Computed values

At the HSE06 level, a Sn-for-Zn substitution (Sn_Zn) in a-InGaZnO (atomic ratio In:Ga:Zn:O = 14.3:14.3:14.3:57.1) (mean of the individual site values) (remark: this method failed its lab check; a learned potential made the glass; only 1 of 6 sites gave a value) shows a defect U_eff, charge state +1 of -0.55 eV. At the HSE06 level, Cu_i in glassy Ta28.57O71.43 (at.%) (averaged over sites) (remark: this method failed its lab check; a learned potential made the glass) shows a defect U_eff, charge state +2 of 1.89 eV.